DFT results

Compound & Symmetry & Functional & Result \\
\hline
tetragonal K3Nb(O2)4 & I-42m & r2SCAN & conventional cell volume (24 atoms) 359.8 Å³; volume per atom 14.99 Å³ \\
hexagonal TiZr2NbN4 & P-6m2 & PET-MAD-S 1.6 (machine-learned potential) & cell volume (8 atoms) 88.50 Å³; volume per atom 11.06 Å³ \\
In2GaPBi2 & P3m1 & r2SCAN & unit cell volume 191.3 Å³; number of atoms in the cell 6 \\
monoclinic Cu2AsF6 & C2/c & r2SCAN+rVV10 & volume of the unit cell 477.0 Å³; number of formula units Z 4; volume per atom 13.25 Å³ \\
monoclinic Sb4S2TeSeCl4 & Cm & r2SCAN+D3(BJ) & cell volume (24 atoms) 688.6 Å³; volume per atom 28.69 Å³ \\
monoclinic Ba2CoHgO4 & P2/m & r2SCAN & unit-cell volume 187.0 Å³; number of formula units Z 1 \\
monoclinic Lu(OH)Cl2 & C2/m & r2SCAN+D4 & unit cell volume 430.2 Å³; number of formula units Z 4 \\
tetragonal CuAlSnSe4 & I-4 & HSE06 & volume of the unit cell (14 atoms) 355.3 Å³ \\
MgInBr3 & Pnma & r2SCAN+rVV10 & unit-cell volume 563.2 Å³; number of formula units Z 4 \\
VRh & Cmmm & r2SCAN & volume of the unit cell (Z = 4) 107.5 Å³; volume per atom 13.43 Å³ \\
cubic ZnMgPtSb & F-43m & LDA & cell volume 279.1 Å³; number of atoms in the cell 16 \\
Ag3BiSe4 & C2/m & r2SCAN & conventional cell volume (Z = 2) 372.0 Å³ \\
La2YFe3Si6 & C2/m & r2SCAN & unit-cell volume 419.9 Å³; number of atoms in the cell 24; volume per atom 17.50 Å³ \\
orthorhombic Na2ZnOF2 & Cmc21 & r2SCAN & unit-cell volume (Z = 4) 352.6 Å³; volume per atom 14.69 Å³ \\
InS & Fm-3m & revPBE+D3(BJ) & volume of the unit cell (Z = 4) 174.1 Å³; volume per atom 21.76 Å³ \\
Lu2Fe3Al & R-3m & r2SCAN & unit cell volume (hexagonal axes) 295.4 Å³; number of formula units Z 3; volume per atom 16.41 Å³ \\